Simulation summary

Within DFT-r2SCAN, monoclinic Au2RbCs5Br4 in C2 is found to have a mean distance from Rb to its 6 nearest neighbours of 3.536 Å and a mean distance from Cs to its 6 nearest neighbours of 3.641 Å.